Computed values

1. rhombohedral SiBCP [R3m]: r²SCAN+rVV10 modulus of rigidity (G) 175 GPa, Young's modulus of elasticity 402 GPa
2. L11 NiCu: r2SCAN modulus of rigidity (G) 81.0 GPa, Young's modulus of elasticity 213 GPa, Poisson's ratio (μ) 0.32, crystal density 9.33 g/cm^3, bulk modulus B 194 GPa, A$_{U}$ 1.4 [experiment: Cu0.5Ni0.5 (alloy, Fm-3m): Young's modulus 200 GPa (film, homogeneous annealed foil, (111) texture, in-plane, microtensile test)]
3. rhombohedral Sr$_{2}$AuO$_{2}$F [R-3m]: r2SCAN modulus of rigidity (G) 12.6 GPa, Young's modulus of elasticity 35.2 GPa, Poisson's ratio (μ) 0.40, crystal density 6.14 g/cm^3, bulk modulus B 53.1 GPa, A$_{U}$ 0.48
4. tetragonal TlInSe$_{2}$ [I4/mcm]: r²SCAN+rVV10 modulus of rigidity (G) 16.4 GPa, Young's modulus of elasticity 42.0 GPa, Poisson's ratio (μ) 0.28, crystal density 7.11 g/cm^3, bulk modulus B 31.3 GPa, A$_{U}$ 0.46 [experiment: density 7.18 g/cm³ (tetragonal, single crystal, 293 K)]